AgNO (C2/m)
functional: r2SCAN+rVV10
net moment per formula unit: 0.00 μB